Simulation summary

Sr2PdGa3 (Fmmm, No. 69) by BEEF-vdW -> unit cell volume (Z = 8) 1256 Å³, volume per atom 26.17 Å³
Sc5ZrIn6 (Immm, No. 71) by r²SCAN -> unit-cell volume (Z = 2) 533.0 Å³
La6As3P (Cm, No. 8) by r²SCAN -> volume of the conventional unit cell 673.0 Å³, number of formula units Z 2, volume per atom 33.65 Å³
Ge2Si (I41/amd) by r²SCAN -> unit-cell volume 261.3 Å³, number of atoms in the cell 12, volume per atom 21.77 Å³